When trigonal NiTiWO₆ in P-31c is calculated with r²SCAN+U, the largest spin magnetic moment in an atom-centered sphere is 1.74 μ_B, the average spin splitting in the highest 1 eV of occupied states is 0.014 eV, the mean spin-splitting energy over the first 1 eV of the unoccupied bands is 0.011 eV and the total energy of the lowest non-AM ordering minus that of the lowest AM ordering is 1.1 meV per magnetic atom.
We ran r²SCAN on Ba2Hf3O8 in C2/m and found that its me*[010] is 0.47 m_e, its me* at 11° from a is 1.1 m_e and its electron mass 11° off the ab-plane normal is 2.4 m_e.